{"formula": "monoclinic Cu2ZrTeS2", "sg": "C2/m", "xc": "r2SCAN with spin–orbit coupling", "remark": "The undoped crystal's own electrons and holes change the coefficient by 10 μV/K or more up to 10¹⁹ per cm³ at 600 K and up to 10¹⁹ at 900 K, and the second set's often at heavier doping and lower temperature too. Those values hang on the gap, and on giving electrons and holes the same relaxation time. r2SCAN usually makes a gap too narrow. HSE06 gives these bands a gap of 0.65 eV", "undoped Seebeck coefficient (best conducting, 300 K) [μV/K]": 275, "undoped Seebeck coefficient (best conducting, 600 K) [μV/K]": 166, "undoped Seebeck coefficient (best conducting, 900 K) [μV/K]": 125, "undoped Seebeck coefficient (second, 300 K) [μV/K]": 355, "undoped Seebeck coefficient (second, 600 K) [μV/K]": 236, "undoped Seebeck coefficient (second, 900 K) [μV/K]": 201}
{"formula": "orthorhombic silver thioarsenate (Ag3AsS4)", "sg": "Pmn2_1", "xc": "HSE06 with spin–orbit coupling", "undoped Seebeck coefficient (a, 900 K) [μV/K]": -454, "undoped Seebeck coefficient (b, 900 K) [μV/K]": -714, "undoped Seebeck coefficient (c, 900 K) [μV/K]": -744}
{"formula": "tetragonal ordered Mg0.5Hg0.5SnP2", "sg": "I-4", "xc": "r2SCAN with spin–orbit coupling", "remark": "The undoped crystal's own electrons and holes change the coefficient by 10 μV/K or more up to 10¹⁸ per cm³ at 900 K, and the second set's often at heavier doping and lower temperature too. Those values hang on the gap, and on giving electrons and holes the same relaxation time. r2SCAN usually makes a gap too narrow. HSE06 gives these bands a gap of 1.33 eV", "undoped Seebeck coefficient (a, 600 K) [μV/K]": -559, "undoped Seebeck coefficient (a, 900 K) [μV/K]": -350, "undoped Seebeck coefficient (c, 600 K) [μV/K]": -494, "undoped Seebeck coefficient (c, 900 K) [μV/K]": -293}
{"formula": "trigonal RbAu3Se2", "sg": "P-3m1", "xc": "HSE06 with spin–orbit coupling", "undoped Seebeck coefficient (900 K) [μV/K]": -93}
{"formula": "tetragonal bismuth oxytelluride (Bi2O2Te)", "sg": "I4/mmm", "xc": "r2SCAN with spin–orbit coupling", "remark": "The undoped crystal's own electrons and holes change the coefficient by 10 μV/K or more up to 10²⁰ per cm³ at 300 K, up to 10²⁰ at 600 K and up to 10²⁰ at 900 K, and the second set's often at heavier doping and lower temperature too. Those values, of which some even have their sign reversed, hang on the overlap, and on giving electrons and holes the same relaxation time. r2SCAN can close a real gap. HSE06 gives these bands a gap of 0.05 eV", "undoped Seebeck coefficient (a, 300 K) [μV/K]": 39, "undoped Seebeck coefficient (a, 600 K) [μV/K]": 17, "undoped Seebeck coefficient (a, 900 K) [μV/K]": 4, "undoped Seebeck coefficient (c, 300 K) [μV/K]": -94, "undoped Seebeck coefficient (c, 600 K) [μV/K]": -124, "undoped Seebeck coefficient (c, 900 K) [μV/K]": -137}
{"formula": "Sr2Sb2O2Se3", "sg": "C2/m", "xc": "r2SCAN with spin–orbit coupling", "remark": "The undoped crystal's own electrons and holes change the coefficient by 10 μV/K or more up to 10¹⁸ per cm³ at 900 K, and the second set's often at heavier doping and lower temperature too. Those values hang on the gap, and on giving electrons and holes the same relaxation time. r2SCAN usually makes a gap too narrow. HSE06 gives these bands a gap of 1.12 eV", "undoped Seebeck coefficient (best conducting, 600 K) [μV/K]": -403, "undoped Seebeck coefficient (best conducting, 900 K) [μV/K]": -223, "undoped Seebeck coefficient (second, 600 K) [μV/K]": 350, "undoped Seebeck coefficient (second, 900 K) [μV/K]": 246, "undoped Seebeck coefficient (third, 600 K) [μV/K]": 596, "undoped Seebeck coefficient (third, 900 K) [μV/K]": 429}
{"formula": "orthorhombic BaSrMgSb2", "sg": "Cmc2_1", "xc": "HSE06 with spin–orbit coupling", "undoped Seebeck coefficient (600 K) [μV/K]": -181, "undoped Seebeck coefficient (900 K) [μV/K]": -157}
{"formula": "orthorhombic Li2PtH2", "sg": "Immm", "xc": "HSE06 with spin–orbit coupling", "undoped Seebeck coefficient (c, 300 K) [μV/K]": -6, "undoped Seebeck coefficient (c, 600 K) [μV/K]": -8, "undoped Seebeck coefficient (c, 900 K) [μV/K]": -9}
{"formula": "chalcopyrite ZnGeSb2", "sg": "I-42d", "xc": "HSE06 with spin–orbit coupling", "undoped Seebeck coefficient (300 K) [μV/K]": -236, "undoped Seebeck coefficient (600 K) [μV/K]": -160, "undoped Seebeck coefficient (900 K) [μV/K]": -130}
{"formula": "rhombohedral germanium triphosphide (GeP3)", "sg": "R-3m", "xc": "HSE06 with spin–orbit coupling", "undoped Seebeck coefficient (a, 300 K) [μV/K]": 3, "undoped Seebeck coefficient (a, 600 K) [μV/K]": 7, "undoped Seebeck coefficient (a, 900 K) [μV/K]": 10, "undoped Seebeck coefficient (c, 300 K) [μV/K]": 1, "undoped Seebeck coefficient (c, 600 K) [μV/K]": 3, "undoped Seebeck coefficient (c, 900 K) [μV/K]": 5}
{"formula": "tetragonal MgBeSn2As4", "sg": "I-4", "xc": "r2SCAN with spin–orbit coupling", "remark": "The undoped crystal's own electrons and holes change the coefficient by 10 μV/K or more up to 10¹⁸ per cm³ at 900 K, and the second set's often at heavier doping and lower temperature too. Those values hang on the gap, and on giving electrons and holes the same relaxation time. r2SCAN usually makes a gap too narrow. HSE06 gives these bands a gap of 1.20 eV", "undoped Seebeck coefficient (a, 600 K) [μV/K]": -359, "undoped Seebeck coefficient (a, 900 K) [μV/K]": -237, "undoped Seebeck coefficient (c, 600 K) [μV/K]": -122, "undoped Seebeck coefficient (c, 900 K) [μV/K]": 21}
{"formula": "monoclinic titanium triselenide (TiSe3)", "sg": "P2_1/m", "xc": "r2SCAN with spin–orbit coupling", "remark": "The undoped crystal's own electrons and holes change the coefficient by 10 μV/K or more up to 10¹⁹ per cm³ at 300 K, up to 10²⁰ at 600 K and up to 10²⁰ at 900 K, and the second set's often at heavier doping and lower temperature too. Those values, of which some even have their sign reversed, hang on the gap, and on giving electrons and holes the same relaxation time. r2SCAN usually makes a gap too narrow. HSE06 gives these bands a gap of 0.46 eV", "undoped Seebeck coefficient (best conducting, 300 K) [μV/K]": -248, "undoped Seebeck coefficient (best conducting, 600 K) [μV/K]": -228, "undoped Seebeck coefficient (best conducting, 900 K) [μV/K]": -223, "undoped Seebeck coefficient (second, 300 K) [μV/K]": 247, "undoped Seebeck coefficient (second, 600 K) [μV/K]": 145, "undoped Seebeck coefficient (second, 900 K) [μV/K]": 131}
{"formula": "AlB2-type magnesium diboride", "xc": "r2SCAN with spin–orbit coupling", "remark": "The undoped crystal's own electrons and holes change the coefficient by 10 μV/K or more up to 10²¹ per cm³ at 300 K, up to 10²¹ at 600 K and up to 10²¹ at 900 K, and the second set's often at heavier doping and lower temperature too. Those values hang on the overlap, and on giving electrons and holes the same relaxation time. r2SCAN can close a real gap. HSE06 gives these bands no gap", "undoped Seebeck coefficient (a, 300 K) [μV/K]": 3, "undoped Seebeck coefficient (a, 600 K) [μV/K]": 6, "undoped Seebeck coefficient (a, 900 K) [μV/K]": 9, "undoped Seebeck coefficient (c, 300 K) [μV/K]": 2, "undoped Seebeck coefficient (c, 600 K) [μV/K]": 3, "undoped Seebeck coefficient (c, 900 K) [μV/K]": 5}
{"formula": "monoclinic zirconium pentatelluride (ZrTe5)", "sg": "Cm", "xc": "HSE06 with spin–orbit coupling", "undoped Seebeck coefficient (300 K) [μV/K]": 68, "undoped Seebeck coefficient (600 K) [μV/K]": 38, "undoped Seebeck coefficient (900 K) [μV/K]": 28}
{"formula": "Sn3SeS3", "sg": "P21/m", "xc": "HSE06 with spin–orbit coupling", "undoped Seebeck coefficient (300 K) [μV/K]": 32, "undoped Seebeck coefficient (600 K) [μV/K]": 38, "undoped Seebeck coefficient (900 K) [μV/K]": 19}
{"formula": "monoclinic ordered GeSe0.5S0.5", "sg": "P2_1/m", "xc": "HSE06 with spin–orbit coupling", "undoped Seebeck coefficient (best conducting, 900 K) [μV/K]": -373, "undoped Seebeck coefficient (second, 900 K) [μV/K]": -568, "undoped Seebeck coefficient (third, 900 K) [μV/K]": -107}